Compound & Symmetry & Functional & Remark & Result \\
\hline
W$_7$BaO$_9$ & P4/mmm, No. 123 & PET-OMAD-S (machine-learned potential) & - & elastic tensor component C$_{44}$ 78.89 GPa; Hill-averaged Poisson ratio 0.309; polycrystalline longitudinal elastic wave velocity v$_l$ 5.519 km/s; polycrystalline shear wave velocity 2.900 km/s; Debye temperature from elastic constants 422.8 K \\
Ba3SmInS6 & R-3c & DFT-HSE06 & 4f levels left out & computed band gap 3.41 eV \\
ZrHf$_2$N$_4$ & Cmcm, No. 63 & DFT-r2SCAN & - & EFG tensor eigenvalue V$_{zz}$ for Hf 6.62 ×10²¹ V/m²; asymmetry parameter η of the Hf EFG tensor 0.26; Hf NQCC (absolute value) 539 MHz; highest ν$_{NQR}$(Hf) 115 MHz; EFG tensor eigenvalue V$_{zz}$ for Zr 15.7 ×10²¹ V/m²; asymmetry parameter η of the Zr EFG tensor 0.77 \\
ZnNdPO & R$\bar{3}$m, No. 166 & r2SCAN shifted to the HSE06 gap & 4f levels left out & computed absorption onset relative to the band gap 0.69 eV; photon energy at which the direct absorption coefficient reaches 10 μm⁻¹ 3.25 eV; linear absorption coefficient (direct transitions, 589 nm) 0.00 per μm; ideal solar cell efficiency for a 0.5 μm thick absorber with direct absorption only 7.9 % \\
Ga$_2$MnS$_2$Se$_2$ & P1, No. 1 & DFT-HSE06 & - & E$_f$ -0.88 eV/atom \\
RuSc$_2$Si$_2$ & C2/m, No. 12 & DFT-r2SCAN & - & plasma frequency 2.1 eV; r.m.s. band velocity at the Fermi level 0.21 ×10⁶ m/s; electronic density of states N(E$_F$) for both spin directions 0.62 per eV per atom; electron–phonon coupling constant λ 0.42; transport EPC parameter 0.41; phonon energy at which the cumulative transport electron-phonon coupling reaches half its total 22 meV \\
tetragonal Mo$_2$B (001)/tetragonal Ta$_2$B (001) & - & r2SCAN+rVV10 & - & work of interfacial separation 6.87 J/m2; shortest interfacial contact distance 1.93 Å; contact potential difference (CPD) -0.831 eV \\
Er$_5$P$_4$S & I4/m, No. 87 & DFT-r2SCAN & - & rigidity modulus 71 GPa; E-modulus 172 GPa \\